At the Boltzmann equation in r2SCAN level, Li2EuGeSe4 (space group I-42m, No. 121) shows a r2SCAN coherence fraction κ_C/(κ_P + κ_C) at 300 K of 5.47 % and a r2SCAN average phonon linewidth-to-frequency ratio at 300 K of 2.3 %.